Cu6PbWTe8 (space group F-43m) by PET-OMAD-S (machine-learned potential) -> cell volume 1708 Å³, number of formula units Z 4
Ta8MnMo (space group P-1) by r2SCAN+SOC -> volume of the unit cell 170.4 Å³, number of atoms in the cell 10
TaBSe (space group R-3m) by vdW-DF-cx -> conventional cell volume (hexagonal axes) 266.8 Å³, number of formula units Z 6
WNbCo6 (space group P4/mmm) by PBEsol -> cell volume (8 atoms) 90.68 Å³
InNbO4 (space group P21212) by r2SCAN -> volume of the conventional unit cell (Z = 2) 145.8 Å³
CaZn5 (space group P6/mmm) by r2SCAN -> volume of the unit cell 102.1 Å³, number of atoms in the cell 6
Rh2NiAl4 (space group R-3m) by r2SCAN -> unit cell volume (hexagonal axes, 21 atoms) 297.1 Å³, volume per atom 14.15 Å³
YBe2 (space group P6/mmm) by r2SCAN -> volume of the unit cell (3 atoms) 50.52 Å³, volume per atom 16.84 Å³
Tm5Ir4Si10 (space group P4/mbm) by r2SCAN -> unit-cell volume (Z = 2) 659.3 Å³
RuIn2 (space group P4/mmm) by r2SCAN+SOC -> unit cell volume 63.13 Å³, number of atoms in the cell 3
beta-cristobalite SiO2 (space group I-42d) by r2SCAN -> cell volume 180.2 Å³, number of formula units Z 4
Hf3Sn (space group Pm-3m) by OFR2 -> conventional cell volume (4 atoms) 84.10 Å³
LaRhPt (space group Imma) by optB88-vdW -> unit cell volume (12 atoms) 238.6 Å³
ZnPdCu2 (space group P4/mmm) by r2SCAN+SOC -> unit cell volume (4 atoms) 51.04 Å³, volume per atom 12.76 Å³
Ta5CN4 (space group R-3m) by r2SCAN -> unit cell volume (hexagonal axes) 975.6 Å³, number of atoms in the cell 90
NiCoO2 (space group R-3m) by r2SCAN+U -> unit cell volume (hexagonal axes) 112.8 Å³, number of formula units Z 3